Q: What does r2SCAN give for Ti2NbNi2Al5 [P4/mbm, no. 127]?
A: The elastic constant C11 is 230 GPa, the elastic constant C12 is 107 GPa, the elastic constant C13 is 94.5 GPa, the elastic constant C33 is 265 GPa, the elastic constant C44 is 113 GPa and the elastic constant C66 is 64.1 GPa.

Task: estimate the r2SCAN result for RhSe2 [Pnnm].
Answer: reflectance at a wavelength of 450 nm 47 %, reflectance at a wavelength of 550 nm 43 %, reflectance at a wavelength of 633 nm 41 % and reflectance at a wavelength of 650 nm 39 %

Q: What does r²SCAN+rVV10 give for Sb2Te2Se [Pnma, no. 62]?
A: The E above hull is 93 meV/atom, the cohesive energy (E_coh) is 2.76 eV per atom, the mass density is 5.61 g/cm^3 and the SOC-corrected formation energy is -0.096 eV per atom.

Q: What does r²SCAN+SOC give for Rh3Bi2S2 [C2/m, no. 12] (remark: The undoped crystal's own electrons and holes change the coefficient by 10 μV/K or more up to 10²¹ per cm³ at 300 K, up to 10²¹ at 600 K and up to 10²¹ at 900 K, and the second set's often at heavier doping and lower temperature too. Those values, of which some even have their sign reversed, hang on the overlap, and on giving electrons and holes the same relaxation time. r2SCAN can close a real gap)?
A: The intrinsic Seebeck coefficient at room temperature is 5 μV K⁻¹, the intrinsic Seebeck coefficient at 600 K is 4 μV K⁻¹ and the intrinsic Seebeck coefficient at 900 K is 1 μV K⁻¹.

Task: estimate the r2SCAN result for MgZr4Pd5 [P4/mmm, no. 123].
Answer: electric field gradient (EFG) Vzz at magnesium nuclei -0.13 ×10²¹ V/m², Mg quadrupolar asymmetry parameter ηQ 0.00, Mg quadrupolar coupling constant CQ (absolute value) 0.616 MHz and highest NQR transition frequency for Mg 0.185 MHz

Q: What does r2SCAN give for HfTaNb6 [Amm2, no. 38]?
A: The imaginary part of the interband dielectric function at 3 eV is 17 and the imaginary part of the interband dielectric function at 5 eV is 18.

Task: estimate the r²SCAN, harmonic result for Ti3Ni20P6 [Fm-3m, no. 225].
Answer: frequency of the lowest-lying optic mode at the Brillouin-zone centre (r²SCAN, imaginary taken as negative) 19 cm-1, frequency of the top phonon branch at Γ at the r2SCAN level, ignoring LO-TO splitting 467 cm-1, r2SCAN minimum phonon frequency ω_min over cell-doubling modes (< 0 if imaginary) 25 cm-1, softest unstable phonon frequency calculated with the r2SCAN functional (negative, or 0 if there is none) 0 cm-1, highest phonon frequency calculated with r2SCAN 469 cm-1 and mean vibrational frequency from the r²SCAN functional 224 cm-1

Task: estimate the r²SCAN shifted to the HSE06 gap result for ZnUO4 [Cmmm, no. 65].
Answer: static refractive index n(0) 2.17, high-frequency dielectric constant ε∞ 4.73, index of refraction at 589 nm 2.24, optical birefringence (λ → ∞) 0.234, birefringence (λ = 589 nm) 0.264 and Abbe number 22